Simulation summary

amorphous La80Al13Hf7 oxide was studied in DFT (r2SCAN) (remark: a learned potential made the glass), where its total dielectric constant (electronic + ionic) equals 24.582. amorphous Al52Hf48 oxide was studied in DFT (r2SCAN) (remark: a learned potential made the glass), where its total dielectric constant (electronic + ionic) equals 13.044. amorphous ZrO2–Ta2O5–Al2O3–HfO2 (43.5 mol% ZrO2, 18.4 mol% Ta2O5, 17.7 mol% Al2O3, 20.4 mol% HfO2) was studied in DFT (r2SCAN) (remark: a learned potential made the glass), where its total dielectric constant (electronic + ionic) equals 18.062. amorphous ZnO–Ga2O3 (80.2 mol% ZnO, 19.8 mol% Ga2O3) was studied in DFT (r2SCAN) (remark: a learned potential made the glass), where its total dielectric constant (electronic + ionic) equals 12.3.